Calculated properties

Formula  Space group  Case  Theory  Result
Al3In5As4Sb4  R3m, rhombohedral  -  DFT (PBEsol)  formation energy per atom -0.15 eV per atom
NbHf2Ge  P4/mmm, tetragonal  -  r2SCAN meta-GGA  minimum Hf–Ge interatomic distance 2.90 Å; minimum Hf–Nb interatomic distance 2.94 Å
Mn2UGe2(103) surface  I4/mmm, tetragonal  Mn termination above Ge  r2SCAN meta-GGA  displacement of surface manganese atoms away from the middle of the slab -0.16 Å
Fe6MnGe6  Immm, orthorhombic  -  r2SCAN meta-GGA  ⟨q_Bader⟩(Mn) 0.83 e; ⟨q_Bader⟩(Fe) 0.15 e; ⟨q_Bader⟩(Ge) -0.29 e